[r²SCAN] Mn2RhSe4 (Cm), at a temperature of 600 K: cubic forces at classical thermal displacements percent of harmonic = 29, four phonon percent of heat carrying phonons scattering = 10, tunnelling percent of conductivity = 23
[r2SCAN+rVV10] NaPRb2 (P6_3/mmc), at a temperature of 300 K: cubic forces at classical thermal displacements percent of harmonic = 23, four phonon percent of heat carrying phonons scattering = 12, tunnelling percent of conductivity = 11
[r2SCAN+rVV10] hexagonal lanthanum trichloride (P6_3/m), at a temperature of 300 K: cubic forces at classical thermal displacements percent of harmonic = 17, four phonon percent of heat carrying phonons scattering = 5, tunnelling percent of conductivity = 7
[r²SCAN] Ba5N6Ti2 (P-1), at a temperature of 600 K: cubic forces at classical thermal displacements percent of harmonic = 21, four phonon percent of heat carrying phonons scattering = 24, tunnelling percent of conductivity = 54
[r²SCAN] CaTeO4 (Pbcn), at 300 K: cubic forces at classical thermal displacements percent of harmonic = 13, four phonon percent of heat carrying phonons scattering = 4, tunnelling percent of conductivity = 5
[r²SCAN] Al2CaN6Si2Sr (P1), at a temperature of 600 K: cubic forces at classical thermal displacements percent of harmonic = 18, four phonon percent of heat carrying phonons scattering = 12, tunnelling percent of conductivity = 11
[r2SCAN+rVV10] Rh2Te4Zn (Fd-3m), at a temperature of 600 K: cubic forces at classical thermal displacements percent of harmonic = 24, four phonon percent of heat carrying phonons scattering = 9, tunnelling percent of conductivity = 5
[r²SCAN] α-Zr2O(PO4)2 (C2/m), at 600 K: cubic forces at classical thermal displacements percent of harmonic = 18, four phonon percent of heat carrying phonons scattering = 28, tunnelling percent of conductivity = 26